First-principles data

We ran r²SCAN on orthorhombic Sr3MnFeO7 [Cmcm] (remark: not the ground state) and found that its volume of the unit cell (Z = 4) is 588.2 Å³ and its volume per atom is 12.25 Å³.
When orthorhombic BaSrAu3Al4As [Pmm2] is calculated with HSE, the volume of the unit cell is 220.9 Å³, the number of formula units Z is 1 and the volume per atom is 22.09 Å³.
When monoclinic BaSnP2O8 [C2/m] is calculated with r²SCAN, the volume of the unit cell is 340.9 Å³, the number of atoms in the cell is 24 and the volume per atom is 14.20 Å³.
When monoclinic Sr3STe2 [C2/m] is calculated with MACE-MPA-0 (machine-learned potential), the volume of the unit cell is 412.2 Å³ and the number of atoms in the cell is 12.
When Sb2S2Se [R-3m] is calculated with LDA, the volume of the unit cell (hexagonal axes) is 354.0 Å³ and the number of atoms in the cell is 15.
We ran r²SCAN on YInIr2O7 [Imma] and found that its volume of the unit cell is 511.5 Å³ and its number of atoms in the cell is 44.
When orthorhombic CoTiTa2O8 [Immm] is calculated with r²SCAN+U, the volume of the unit cell is 268.8 Å³, the number of atoms in the cell is 24 and the volume per atom is 11.20 Å³.
When KAgPCl6 [C2] is calculated with r²SCAN+SOC, the volume of the unit cell (18 atoms) is 496.0 Å³ and the volume per atom is 27.55 Å³.